First-principles data

Within DFT-HSE06, tetragonal bismuth oxyselenide [I4/mmm, no. 139] is found to have a unit cell volume of 183.9 Å³ and a number of formula units Z of 2.

Within DFT-r2SCAN, cubic Zn2Ti3O [P4132, no. 213] is found to have a unit cell volume (24 atoms) of 315.6 Å³.

hexagonal HgCsBr3 [P63/mmc, no. 194] was studied in PET-OMat-S+D3(BJ) (machine-learned potential), where its unit-cell volume (Z = 2) equals 354.9 Å³.

Within DFT-PBE, trigonal WTeMoO9 [P3m1, no. 156] is found to have a conventional cell volume of 167.1 Å³ and a number of formula units Z of 1.

NiPdSi4 [P4/mmm] was studied in OFR2, where its volume of the unit cell (6 atoms) equals 86.73 Å³.

orthorhombic BiLaO2 [Cmcm, no. 63] was studied in r²SCAN+rVV10, where its volume of the conventional unit cell (48 atoms) equals 993.1 Å³.

rhombohedral CGe2Si2 [R3m, no. 160] was studied in DFT-PBEsol, where its cell volume V (hexagonal axes) equals 499.8 Å³, its number of atoms in the cell equals 30 and its volume per atom equals 16.66 Å³.

tetragonal Ca2Ru4B2SnSi3 [I4mm, no. 107] was studied in PET-OMat-S (machine-learned potential), where its unit cell volume equals 384.6 Å³ and its number of atoms in the cell equals 24.

Within DFT-PBEsol, hexagonal AgPtLa2Ge2 [P-6m2, no. 187] is found to have a unit cell volume (Z = 1) of 134.0 Å³ and a volume per atom of 22.34 Å³.

D022 Ni3V was studied in DFT-PBE, where its unit cell volume equals 89.86 Å³ and its number of atoms in the cell equals 8.

Within r²SCAN+rVV10, monoclinic NiSi2Se5F [C2/m, no. 12] is found to have a unit-cell volume (Z = 8) of 1652 Å³.

cubic Sn3Be4Li8Ge [P-43m, no. 215] was studied in MACE-MPA-0 (machine-learned potential), where its volume of the conventional unit cell equals 222.7 Å³ and its number of formula units Z equals 1.